With PBEsol, we obtain for Cs2PdCl4F [I4/mmm] a volume of the unit cell of 975.0 Å³ and a number of atoms in the cell of 32.
Calculations on InGa5P3As3 [Pm] with PBEsol yield a cell volume of 266.5 Å³ and a number of formula units Z of 1.
Calculations on SnGeSiO$_{6}$ [P2] with PBEsol yield a unit cell volume (9 atoms) of 155.5 Å³.
Calculations on BeZnHg3Te5 [P1, No. 1] with PBEsol yield a volume of the conventional unit cell (Z = 1) of 301.8 Å³.
Calculations on Sr$_{2}$Au$_{6}$Ga$_{3}$ [R-3c] with r2SCAN yield a unit cell volume (hexagonal axes, Z = 6) of 1366 Å³ and a volume per atom of 20.69 Å³.
With HISS, we obtain for Zr3Cu4Si2 [P-62m] a cell volume V (Z = 1) of 139.0 Å³ and a volume per atom of 15.44 Å³.
Calculations on Sr$_{24}$CrHf$_{5}$O$_{36}$ [P-3] with r2SCAN0 yield a volume of the conventional unit cell of 1008 Å³ and a number of atoms in the cell of 66.
Calculations on Sr2MgB2O6 [C2/m] with PBE yield a unit cell volume (Z = 2) of 257.3 Å³ and a volume per atom of 11.69 Å³.